Computed values

W3S7 (Pmmn) by r2SCAN+rVV10 → volume 21.4 Å³/atom
RaSrBr4 (R-3m) by PET-MAD-S 1.6 (machine-learned potential) → volume 37.5 Å³/atom